Calculated properties

crystal, space group, case, method, result
Lu₃Mg₂Ge₃, "P6₃/mcm, no. 193", -, r2SCAN, net spin moment 0.11 μ_B/atom
NiCuAl2, R3m, on the lattice of AgCuAl2, PBEsol, mean density of states in a window of roughly ±0.2 eV centred on E_F 0.527 states/eV per atom